Within r²SCAN, orthorhombic Bi2SiO5 [Cmc21] (remark: signs depend on the cell's orientation) is found to have a piezoelectric stress coefficient (e15) of -0.25 C/m², a piezoelectric stress coefficient (e24) of 2.12 C/m², a piezoelectric stress coefficient (e31) of 2.41 C/m², a piezoelectric stress coefficient (e32) of 2.92 C/m² and a piezoelectric stress coefficient (e33) of 3.76 C/m².

Within r²SCAN, LiCaSb [Pnma] (at 600 K) is found to have a frequency below which heat is carried (50%) of 50 cm-1 and a frequency below which heat is carried (90%) of 101 cm-1.

Within r²SCAN, Nb3Ru5 [Cmmm] is found to have a colour CIELAB (L*) of 83, a colour CIELAB (a*) of -2, a colour CIELAB (b*) of -1 and a colour CIELAB (C*) of 2.

Ca3PbBr6Cl2 [C2/m] was studied in r2SCAN+rVV10, where its mean Bader charge (Ca) equals 1.59 e, its mean Bader charge (Pb) equals 1.19 e, its mean Bader charge (Br) equals -0.72 e and its mean Bader charge (Cl) equals -0.82 e.